DFT results

Dy2Hg3 in I4/mmm | r2SCAN meta-GGA | coherence length without defects in r2SCAN 2448 nm | London penetration depth without defects in r2SCAN 56 nm | product of λ and the phonons' mean square energy in r2SCAN 29 meV² | logarithmic mean energy of the phonons that couple in r2SCAN 6.6 meV